Simulation summary

r2SCAN meta-GGA predicts that Ca3MgFe2O9 (space group P-3m1) has a total spin moment of 0.00 μB per formula unit. DFT (PBEsol) gives rhombohedral AcCuF6 (space group R-3m, rhombohedral) (remark: another spin order may be lower) a magnetic moment of 2.0 μB per formula unit. DFT-LDA predicts that orthorhombic IrCrO4 (space group Cmmm, orthorhombic) has a magnetic moment of 1.58 μB/formula unit. r2SCAN meta-GGA gives CrNi5 (space group Amm2) (remark: doubtful; another spin order may be lower) a total magnetic moment of 4.24 μB per formula unit. r2SCAN meta-GGA predicts that rhombohedral Rb3HfSbO6 (space group R-3c, rhombohedral) has a magnetic moment of 0.00 μB/formula unit. r2SCAN meta-GGA gives orthorhombic Ta4Mo3Ir (space group Pmmm, orthorhombic) a magnetic moment per formula unit of 0.00 μB. r2SCAN meta-GGA predicts that hexagonal LaTaO2F4 (space group P6_3/m, hexagonal) has a total spin moment of 0.00 μB/formula unit. r2SCAN meta-GGA predicts that K3BiOSe3 (space group R3m) has a net magnetic moment of 0.00 μB per formula unit. r2SCAN meta-GGA gives CaNi2As2 (space group I4/mmm) a total spin moment of 0.00 μB per formula unit. rev-vdW-DF2 predicts that WO2 (space group P63/mmc) has a net magnetic moment of 0.00 μB per formula unit. WC predicts that tetragonal Nb2MnFe (space group P4/mmm, tetragonal) (remark: another spin order may be lower) has a magnetic moment per formula unit of 0.85 μB. PBE+U predicts that orthorhombic CsB2VO6 (space group Pmn2_1, orthorhombic) has a magnetic moment of 0.00 μB/formula unit. r2SCAN meta-GGA predicts that CrB-type ZrAl (space group Cmcm, orthorhombic) has a total spin moment per formula unit of 0.00 μB. PBE+U gives cubic PbFe2SnO6 (space group Fm-3m, cubic) (remark: another spin order may be lower) a net moment per formula unit of 8.23 μB. r2SCAN meta-GGA predicts that tetragonal K2AgZnF6 (space group P4/mmm, tetragonal) (remark: the magnetic order is undecided) has a magnetic moment of 0.00 μB per formula unit. r²SCAN+U predicts that Cu2SiF6 (space group I4/m) has a total magnetic moment per formula unit of 0.00 μB.